Compound; Space group; System; Method; Lowest q = 0 optical phonon frequency ν_opt (minus sign if imaginary) [cm-1]
Sr2Ag; Pnnm; -; MACE-MPA-0 (machine-learned potential); 39.64
Ge8 Si3 Sn1; P3m1, no. 156; -; GFN1-xTB (tight binding); 26.50
Zr2MoPd; P4/mmm; on the lattice of Ti2MoPd; PET-MAD-S 1.6 (machine-learned potential); 139.7
O8 P1 Sr3 V1; R3m, no. 160; at 10 GPa; PET-OMAD-S (machine-learned potential); 48.27